According to r2SCAN with spin–orbit coupling, electron transport in monoclinic IrSbS<sub>4</sub> (C2/m) (remark: The undoped crystal's own electrons and holes change the coefficient by 10 μV/K or more up to 10¹⁸ per cm³ at 900 K, and the second set's often at heavier doping and lower temperature too. Those values hang on the gap, and on giving electrons and holes the same relaxation time. r2SCAN usually makes a gap too narrow. HSE06 gives these bands a gap of 1.78 eV) has a highest power factor over relaxation time (300 K) of 14 ×10¹⁰ W/(m K² s), a highest power factor over relaxation time (600 K) of 35 ×10¹⁰ W/(m K² s) and a highest power factor over relaxation time (900 K) of 48 ×10¹⁰ W/(m K² s).